Calculated properties

According to DFT (r2SCAN), CsCl-type YbRh has a states at the Fermi level per eV per atom of its element (Yb 5d) of 0.33, a states at the Fermi level per eV per atom of its element (Yb 4f) of 2.87 and a states at the Fermi level per eV per atom of its element (Rh 4d) of 0.29.
At the DFT (r2SCAN) level, LuPtGa in Pnma shows a states at the Fermi level per eV per atom of its element (Lu 5d) of 0.50, a states at the Fermi level per eV per atom of its element (Lu 4f) of 0.003, a states at the Fermi level per eV per atom of its element (Pt 5d) of 0.20, a states at the Fermi level per eV per atom of its element (Ga 4s) of 0.041 and a states at the Fermi level per eV per atom of its element (Ga 4p) of 0.46.
According to DFT (r2SCAN), Y3MgPd3 in Cmcm has a states at the Fermi level per eV per atom of its element (Y 4d) of 0.90 and a states at the Fermi level per eV per atom of its element (Pd 4d) of 0.16.
According to DFT (r2SCAN), Mg2ZrIr2 in Cmmm has a states at the Fermi level per eV per atom of its element (Zr 4d) of 0.36 and a states at the Fermi level per eV per atom of its element (Ir 5d) of 0.26.